Computed values

Rh3Ru5 (space group P2/m) / DFT-PBEsol / volume of the conventional unit cell 107.2 Å³ / number of formula units Z 1 / volume per atom 13.39 Å³
HfRhZn (space group Pnma) / DFT-r2SCAN / volume of the conventional unit cell (12 atoms) 196.4 Å³
H8N2ClF (space group F-43m) / SevenNet-l3i5 (machine-learned potential) / volume of the conventional unit cell (Z = 4) 397.6 Å³
Ni2Al5 (space group R-3m) / DFT (LDA) / volume of the conventional unit cell (hexagonal axes) 285.5 Å³ / number of formula units Z 3
RbV4O10 (space group Cmcm) / DFT-r2SCAN / volume of the conventional unit cell 822.6 Å³ / number of formula units Z 4 / volume per atom 13.71 Å³
YAlGe (space group Cmcm) / MACE-MPA-0 (machine-learned potential) / volume of the conventional unit cell (12 atoms) 244.7 Å³
CuGeSiO5 (space group Imm2) / DFT-r2SCAN / volume of the conventional unit cell (32 atoms) 551.4 Å³
LaPdCd (space group P-62m) / DFT-r2SCAN / volume of the conventional unit cell (9 atoms) 215.2 Å³
Li2CaSn (space group Fm-3m) / r2SCAN+rVV10 / volume of the conventional unit cell (16 atoms) 327.7 Å³
CsCl-type YIr / DFT-r2SCAN / volume of the conventional unit cell (2 atoms) 39.92 Å³
Ag7In6 (space group R-3m) / r2SCAN+D4 / volume of the conventional unit cell (hexagonal axes, 39 atoms) 793.6 Å³ / volume per atom 20.35 Å³
RbC8 (space group Fddd) / PET-OMAD-S (machine-learned potential) / volume of the conventional unit cell (Z = 8) 950.1 Å³
Mg3Cd3S4Te2 (space group P3m1) / r2SCAN+SOC / volume of the conventional unit cell (Z = 1) 328.4 Å³
MoBO3 (space group R-3c) / r2SCAN+U / volume of the conventional unit cell (hexagonal axes) 305.4 Å³ / number of formula units Z 6 / volume per atom 10.18 Å³
Rb2HgO2 (space group I4/mmm) / DFT-PBE / volume of the conventional unit cell 259.4 Å³ / number of formula units Z 2 / volume per atom 25.94 Å³
CSi2 (space group Imma) / non-SCC DFTB (tight binding) (remark: doubtful: it relaxed to a cell whose proportions differ from the given one's by over 8%) / volume of the conventional unit cell 185.2 Å³ / number of formula units Z 4 / volume per atom 15.44 Å³
Cd3PbS4 (space group Cmmm) / DFT-PBEsol / volume of the conventional unit cell 338.1 Å³ / number of formula units Z 2
GaB4P4As (space group R3m) / DFT-r2SCAN / volume of the conventional unit cell (hexagonal axes, 30 atoms) 409.0 Å³
Lu2AsPO8 (space group I-4m2) / DFT-PBEsol / volume of the conventional unit cell 283.4 Å³ / number of formula units Z 2
Cu3AgSi2Se6 (space group P1) / PET-OMat-S (machine-learned potential) / volume of the conventional unit cell 267.1 Å³ / number of atoms in the cell 12 / volume per atom 22.26 Å³
ScIrZn2 (space group Fm-3m) / DFT-r2SCAN / volume of the conventional unit cell 239.8 Å³ / number of atoms in the cell 16
t-ZrO2 / PBE0 / volume of the conventional unit cell 67.02 Å³ / number of formula units Z 2
PbSn4S5 (space group I4) / PET-OMat-S (machine-learned potential) / volume of the conventional unit cell (Z = 2) 508.1 Å³
SrCu2SiAs (space group I4mm) / SG4 / volume of the conventional unit cell 173.9 Å³ / number of atoms in the cell 10